We ran EAM (force field) on intermetallic Mo4Co3Pt3 [P3m1] and found that its cell volume is 142.6 Å³ and its number of formula units Z is 1.
We ran SevenNet-l3i5 (machine-learned potential) on Ga7P5Sb2 [R3m] and found that its conventional cell volume (hexagonal axes, Z = 3) is 971.8 Å³ and its volume per atom is 23.14 Å³.
We ran r²SCAN on strontium lanthanum oxide (Sr3La4O9) [R3] and found that its conventional cell volume (hexagonal axes) is 895.6 Å³ and its number of formula units Z is 3.
When PbMgTeO6 [P312] is calculated with r²SCAN, the unit cell volume is 106.0 Å³ and the number of formula units Z is 1.
When silver zinc tungsten oxide (AgZn2WO6) [P1] is calculated with r²SCAN, the cell volume (Z = 1) is 122.3 Å³.
When intermetallic MgLi2Sn [Fm-3m] is calculated with GGA-PBE, the unit-cell volume is 298.1 Å³ and the number of atoms in the cell is 16.
When copper zinc titanium sulfide (Cu2ZnTiS4) [I-4] is calculated with r²SCAN, the unit cell volume is 301.3 Å³ and the number of formula units Z is 2.
We ran GGA-PBEsol on C15 LaPt2 [Fd-3m] and found that its cell volume V is 466.2 Å³ and its number of formula units Z is 8.